DFT results

TlBiTe2 (space group R-3m), (10-11) surface, terminated by a half-occupied layer of Tl over Te, from the bulk band edges by r²SCAN+rVV10 => E_vac − E_CBM 4.1 eV
Y5AgGa2 (space group I4/mcm) by DFT-r2SCAN => R(450 nm) 38 %, R(550 nm) 53 %, R(633 nm) 63 %, R(650 nm) 64 %